Calculated properties

Crystal, System, Functional, Substitution energy [eV]
A15 V₃Pd, "point defect As_Pd, 1 in 8", DFT-PBEsol, -1.6